Computed values

At the r2SCAN level, Bi24V2O41 in P222 shows a unit cell volume of 1088 Å³, a number of formula units Z of 1 and a volume per atom of 16.24 Å³.
At the MACE-MPA-0 (machine-learned potential) level, tetragonal BaCuTe2 in P4/nmm, #129 shows a volume of the unit cell of 254.6 Å³ and a number of atoms in the cell of 8.
At the r²SCAN+rVV10 level, tetragonal Ge3S2Te in I4/mmm, #139 shows a volume of the conventional unit cell of 263.1 Å³, a number of atoms in the cell of 12 and a volume per atom of 21.93 Å³.
At the r2SCAN level, D03 Ta3W shows a unit cell volume (16 atoms) of 277.9 Å³.
According to r²SCAN+rVV10, orthorhombic Cu7As in Pmmn, #59 has a cell volume of 200.2 Å³ and a number of atoms in the cell of 16.
At the PBEsol level, trigonal Pb2SiGeSn2 in P3m1, #156 shows a unit cell volume of 191.8 Å³, a number of atoms in the cell of 6 and a volume per atom of 31.96 Å³.
At the r2SCAN level, orthorhombic Hf2NiN in Cmcm, #63 shows a volume of the conventional unit cell of 221.6 Å³, a number of atoms in the cell of 16 and a volume per atom of 13.85 Å³.
At the revPBE+D3 level, hexagonal zinc sulfide shows a unit cell volume (Z = 2) of 78.66 Å³.